Computed values

formula & symmetry & method & bulk modulus (Reuss bound) at room temperature calculated with r²SCAN [GPa] \\
\hline
La3Al11 & Immm & r2SCAN, Reuss's bound at 300 K & 69.5 \\